compound	symmetry	system	functional	result
K4SSe	R-3m	-	r2SCAN meta-GGA	lowest optical phonon at the zone centre (negative if imaginary) 59.75 cm⁻¹; mean lattice thermal conductivity at 300 K 2.397 W/(m K); lattice thermal conductivity across the c axis at 300 K 2.432 W/(m K); lattice thermal conductivity along the c axis at 300 K 2.328 W/(m K); mean lattice thermal conductivity at 300 K with a single isotope of each element 2.413 W/(m K)
Hg₂Cd₂MgTe₅	C2/m, No. 12	at p = 2 GPa	r2SCAN meta-GGA	longest distance from Cd to its first shell of neighbours 3.060 Å; change in volume -3.669 %